| crystal | space group | system | theory | remark | result |
|---|---|---|---|---|---|
| Na3S4Ta | No. 121 | - | vdW-DF-cx | doubtful | hole effective mass (harmonic mean over directions) 2.232 m₀ |
| C4H5N3O2 | No. 1 | - | r2SCAN+D3(BJ) | - | hole effective mass (harmonic mean over directions) 1.591 m₀ |
| CsTaSb2O8 | C2/m | - | PBEsol | doubtful | hole effective mass (harmonic mean over directions) 2.370 m₀ |
| S2Sc2Te | No. 71 | +3% biaxial strain in the (001) plane, other dimensions held | GLLB-SC | - | hole effective mass (harmonic mean over directions) 0.363 m₀ |
| NaBa2AgBr6 | R3 | - | r²SCAN | doubtful | hole effective mass (harmonic mean over directions) 2.799 m₀ |
| Ba2Ge | Fm-3m | - | TASK | - | hole effective mass (harmonic mean over directions) 0.705 m₀ |
| Zn3Hg2Se2Te3 | Cm | - | r²SCAN | - | hole effective mass (harmonic mean over directions) 0.153 m₀ |
| ordered Mg0.5Zn0.5SiSb2 | No. 82 | - | N12 | - | hole effective mass (harmonic mean over directions) 0.117 m₀ |
| BaO3Pd | No. 186 | - | AM05 | doubtful | hole effective mass (harmonic mean over directions) 3.153 m₀ |
| As3Ir4SbSe4 | No. 146 | - | N12 | - | hole effective mass (harmonic mean over directions) 0.421 m₀; highest phonon frequency at q = 0 for the cell used in the calculation 264.0 1/cm; excess enthalpy over a mechanical mixture of P213 IrSbSe and P213 IrAsSe 21.44 meV atom⁻¹ |
| ordered K0.5Na0.5YbSe2 | No. 187 | 1 + 1 superlattice | PBEsol | - | hole effective mass (harmonic mean over directions) 0.448 m₀ |
| AsCaMgPSr | No. 36 | - | HISS | - | hole effective mass (harmonic mean over directions) 0.383 m₀; excess enthalpy over a mechanical mixture of Cmc21 SrCaMgP2 and Cmc21 SrCaMgAs2 3.117 meV atom⁻¹ |